Simulation summary

1. Hf₅Fe₄Rh (P4/mmm): r²SCAN per-atom electron population of the occupied Hf(5d) states 3.1, occupied Hf 5d band center relative to the Fermi level -2.52 eV, per-atom electron population of the occupied Fe(3d) states 6.9, occupied Fe 3d band center relative to the Fermi level -1.67 eV, per-atom electron population of the occupied Rh(4d) states 8.3, occupied Rh 4d band center relative to the Fermi level -3.49 eV
2. C₆H₁₈Br₄N₂Po (Cc): r2SCAN+rVV10 per-atom electron population of the occupied N(2p) states 3.7, band center ε_2p − E_VBM of occupied N states -9.12 eV, per-atom electron population of the occupied H(1s) states 0.6, band center ε_1s − E_VBM of occupied H states -6.49 eV, per-atom electron population of the occupied C(2p) states 3.0, band center ε_2p − E_VBM of occupied C states -5.66 eV
3. ScNi4Ga (F-43m): r²SCAN per-atom electron population of the occupied Ga(4p) states 2.5, occupied Ga 4p band center relative to the Fermi level -3.95 eV
4. Mg2ZrIn4 (I4/mmm): r²SCAN per-atom electron population of the occupied Zr(4d) states 3.5, occupied Zr 4d band center relative to the Fermi level -1.83 eV, per-atom electron population of the occupied In(5s) states 1.3, occupied In 5s band center relative to the Fermi level -5.82 eV, per-atom electron population of the occupied In(5p) states 2.4, occupied In 5p band center relative to the Fermi level -2.93 eV
5. AuScSnSe₃ (Pnma): r2SCAN+rVV10 per-atom electron population of the occupied Au(5d) states 9.6, band center ε_5d − E_VBM of occupied Au states -4.20 eV, per-atom electron population of the occupied Sc(3d) states 1.6, per-atom electron population of the occupied Sn(5s) states 1.8, band center ε_5s − E_VBM of occupied Sn states -6.39 eV, per-atom electron population of the occupied Sn(5p) states 2.0
6. YPt₂GaAl (I4̄m2): r²SCAN per-atom electron population of the occupied Y(4d) states 1.9, occupied Y 4d band center relative to the Fermi level -2.87 eV, per-atom electron population of the occupied Pt(5d) states 9.0, occupied Pt 5d band center relative to the Fermi level -3.95 eV, per-atom electron population of the occupied Ga(4s) states 1.1, occupied Ga 4s band center relative to the Fermi level -7.38 eV
7. YSc₂PdO (P4/mmm): r²SCAN per-atom electron population of the occupied O(2p) states 4.9, occupied O 2p band center relative to the Fermi level -6.97 eV
8. NbVGaC (P3̄m1): r²SCAN per-atom electron population of the occupied Ga(4p) states 2.2, occupied Ga 4p band center relative to the Fermi level -3.17 eV, per-atom electron population of the occupied C(2p) states 3.2, occupied C 2p band center relative to the Fermi level -4.69 eV
9. Sr₂Rh₃AuSn₄ (P4̄m2): r²SCAN per-atom electron population of the occupied Rh(4d) states 8.6, occupied Rh 4d band center relative to the Fermi level -2.19 eV, per-atom electron population of the occupied Au(5d) states 9.7, occupied Au 5d band center relative to the Fermi level -5.21 eV, per-atom electron population of the occupied Sn(5s) states 1.5, occupied Sn 5s band center relative to the Fermi level -7.73 eV
10. CaAu₄Al₈Si (I4/mmm): r²SCAN per-atom electron population of the occupied Au(5d) states 9.5, occupied Au 5d band center relative to the Fermi level -6.25 eV, per-atom electron population of the occupied Al(3p) states 2.3, occupied Al 3p band center relative to the Fermi level -3.89 eV, per-atom electron population of the occupied Si(3p) states 3.4, occupied Si 3p band center relative to the Fermi level -3.33 eV
11. ScRhGa₅ (P4/mmm): r²SCAN per-atom electron population of the occupied Sc(3d) states 2.1, occupied Sc 3d band center relative to the Fermi level -2.41 eV, per-atom electron population of the occupied Rh(4d) states 8.4, occupied Rh 4d band center relative to the Fermi level -3.30 eV, per-atom electron population of the occupied Ga(4s) states 1.1, occupied Ga 4s band center relative to the Fermi level -6.84 eV
12. FrCuNiF6 (Imma): r2SCAN+U per-atom electron population of the occupied Cu(3d) states 8.7, occupied Cu 3d band center relative to the Fermi level -4.10 eV, per-atom electron population of the occupied Ni(3d) states 8.1, occupied Ni 3d band center relative to the Fermi level -2.02 eV, per-atom electron population of the occupied F(2p) states 5.7, occupied F 2p band center relative to the Fermi level -3.33 eV
13. C₂₂H₂₆O₆S (Amm2): r2SCAN+rVV10 per-atom electron population of the occupied C(2p) states 2.8, band center ε_2p − E_VBM of occupied C states -4.34 eV, per-atom electron population of the occupied H(1s) states 0.6, band center ε_1s − E_VBM of occupied H states -5.19 eV, per-atom electron population of the occupied O(2p) states 4.8, band center ε_2p − E_VBM of occupied O states -3.70 eV
14. SnSO4 (Pnma): r2SCAN+rVV10 per-atom electron population of the occupied Sn(5s) states 1.8, band center ε_5s − E_VBM of occupied Sn states -2.96 eV, per-atom electron population of the occupied Sn(5p) states 0.9, band center ε_5p − E_VBM of occupied Sn states -4.17 eV, per-atom electron population of the occupied S(3p) states 1.2, band center ε_3p − E_VBM of occupied S states -6.90 eV
15. Mg₃RuRh₂In₃ (P6̄2m): r²SCAN per-atom electron population of the occupied In(5p) states 2.4, occupied In 5p band center relative to the Fermi level -3.20 eV
16. NiRh6Pd (C2/m): r²SCAN per-atom electron population of the occupied Ni(3d) states 8.7, occupied Ni 3d band center relative to the Fermi level -2.22 eV, per-atom electron population of the occupied Rh(4d) states 8.2, occupied Rh 4d band center relative to the Fermi level -2.96 eV, per-atom electron population of the occupied Pd(4d) states 9.1, occupied Pd 4d band center relative to the Fermi level -3.46 eV
17. LaVF6 (Fm-3m): r2SCAN+U per-atom electron population of the occupied La(5d) states 0.8, band center ε_5d − E_VBM of occupied La states -5.17 eV, per-atom electron population of the occupied La(4f) states 0.2, band center ε_4f − E_VBM of occupied La states -4.58 eV, per-atom electron population of the occupied V(3d) states 2.9, band center ε_3d − E_VBM of occupied V states -2.31 eV
18. La₈AgZn₂ (C2/m): r²SCAN per-atom electron population of the occupied La(5d) states 2.4, occupied La 5d band center relative to the Fermi level -1.06 eV, per-atom electron population of the occupied La(4f) states 0.1, occupied La 4f band center relative to the Fermi level -0.72 eV, per-atom electron population of the occupied Ag(4d) states 9.7, occupied Ag 4d band center relative to the Fermi level -5.21 eV
19. Ba₃Rh₂HfO₉ (P3̄m1): r²SCAN per-atom electron population of the occupied O(2p) states 5.1, occupied O 2p band center relative to the Fermi level -3.31 eV
20. Fe₂MnGa (P4/mmm): r²SCAN per-atom electron population of the occupied Ga(4p) states 2.7, occupied Ga 4p band center relative to the Fermi level -3.79 eV
21. RhSbS (Pbca): r²SCAN per-atom electron population of the occupied S(3p) states 4.5, band center ε_3p − E_VBM of occupied S states -3.82 eV
22. Co₇Ga₃ (C2/m): r²SCAN per-atom electron population of the occupied Co(3d) states 7.8, occupied Co 3d band center relative to the Fermi level -2.68 eV, per-atom electron population of the occupied Ga(4s) states 1.2, occupied Ga 4s band center relative to the Fermi level -7.82 eV, per-atom electron population of the occupied Ga(4p) states 2.6, occupied Ga 4p band center relative to the Fermi level -4.39 eV
23. Rb₂NbO₂F₃ (Pnma): r²SCAN per-atom electron population of the occupied Rb(4p) states 6.0, band center ε_4p − E_VBM of occupied Rb states -8.11 eV, per-atom electron population of the occupied Nb(4d) states 2.5, band center ε_4d − E_VBM of occupied Nb states -3.08 eV, per-atom electron population of the occupied O(2p) states 4.8, band center ε_2p − E_VBM of occupied O states -1.40 eV
24. YPtAl11 (C2/m): r²SCAN per-atom electron population of the occupied Y(4d) states 2.2, occupied Y 4d band center relative to the Fermi level -2.64 eV, per-atom electron population of the occupied Pt(5d) states 9.0, occupied Pt 5d band center relative to the Fermi level -5.00 eV, per-atom electron population of the occupied Al(3p) states 2.1, occupied Al 3p band center relative to the Fermi level -4.51 eV